[DFT-r2SCAN] CdIrO6Sr3 (R-3c, #167), evaluated at temperature T = 600 K: κL = 2.2 W m-1 K-1, monoisotopic lattice thermal conductivity = 2.2 W m-1 K-1, lattice thermal conductivity of a polycrystal with 100 nm grains = 1.9 W m-1 K-1, phonon thermal diffusivity Dph = 0.78 mm²/s, volumetric specific heat at constant volume = 2.79 MJ/(m³ K), anharmonic phonon linewidth as a percentage of phonon frequency (weighted by heat capacity) = 6.1
[r2SCAN+rVV10] AlGaMnSe4 (I-4, #82), evaluated at temperature T = 300 K: κL,a = 5.4 W m-1 K-1, lattice thermal conductivity along the b axis = 5.4 W m-1 K-1, lattice part of the thermal conductivity along c = 7.6 W m-1 K-1
[r2SCAN+rVV10] CsFe2S3 (Cmcm, #63), evaluated at temperature T = 300 K: κL,a = 1.0 W m-1 K-1, lattice thermal conductivity along the b axis = 0.72 W m-1 K-1, lattice part of the thermal conductivity along c = 4.8 W m-1 K-1
[r2SCAN+rVV10] SbSe3Y (P2_1/m, #11), evaluated at temperature T = 300 K: κL,a = 3.1 W m-1 K-1, lattice thermal conductivity along the b axis = 5.5 W m-1 K-1, lattice part of the thermal conductivity along c = 0.84 W m-1 K-1